Y6Ir2O (P21/c)
functional: r2SCAN
unit-cell volume (18 atoms): 424.3 Å³

CsAlBiH (P3m1)
functional: r2SCAN
unit-cell volume (4 atoms): 121.8 Å³
volume per atom: 30.45 Å³

ZrAuCl6 (P-1)
functional: HSE06+D3(BJ)
unit-cell volume: 196.6 Å³
number of formula units Z: 1

SbTaS2Se2 (P-6m2)
functional: PBE+D3(BJ)
unit-cell volume (6 atoms): 130.8 Å³

LiHf3B8 (P6/mmm)
functional: r2SCAN
unit-cell volume (12 atoms): 117.7 Å³
volume per atom: 9.810 Å³

SrCa2Te3 (P-3m1)
functional: r2SCAN
unit-cell volume (6 atoms): 205.7 Å³
volume per atom: 34.28 Å³

SnSiTe3 (P-31m)
functional: LDA
unit-cell volume (10 atoms): 293.3 Å³

NbTa2Mo3 (Cmm2)
functional: r2SCAN+SOC
unit-cell volume (Z = 2): 200.9 Å³
volume per atom: 16.74 Å³